compound, space group, method, remark, result
Cu2 Fe1 O4 Rh1, P2/m, r2SCAN+U, -, unit cell volume (8 atoms) 92.08 Å³
Pb3 S1 Te2, I4/mmm, GGA-PBE, -, unit cell volume 391.2 Å³; number of atoms in the cell 12
S2 Sn1 Te2 V1, P3m1, HSE06+D3(BJ), -, unit cell volume 138.9 Å³; number of formula units Z 1
As1 Cl3 Mg3, Pm, PET-OMAD-S (machine-learned potential), -, unit cell volume 198.6 Å³; number of formula units Z 1; volume per atom 28.37 Å³
Ag1 Au1 Hf8 Ir2, I4/mmm, GGA-PBEsol, -, unit cell volume (Z = 2) 459.4 Å³
Hf1 N4 Ru3, C2/m, PET-MAD-S 1.6 (machine-learned potential), -, unit cell volume (16 atoms) 164.6 Å³
Br2 Ca1 Cl1 Cs1, Cmcm, PET-MAD-S 1.6 (machine-learned potential), -, unit cell volume (Z = 4) 695.8 Å³; volume per atom 34.79 Å³
Ag2 Ge1 Hg1 O4, Fmm2, r²SCAN, -, unit cell volume (Z = 4) 486.7 Å³
Zn2GaPN4, I-42m, r²SCAN, -, unit cell volume (16 atoms) 169.0 Å³
Mg2 Nd1 Si2, P4/mmm, r²SCAN, -, unit cell volume (Z = 1) 105.8 Å³
I6 Rb1 Tl1, Pmn2₁, r2SCANh, -, unit cell volume 700.3 Å³; number of atoms in the cell 16
Mn3Co, Pm-3m, GGA-PBE, doubtful, unit cell volume 42.19 Å³; number of formula units Z 1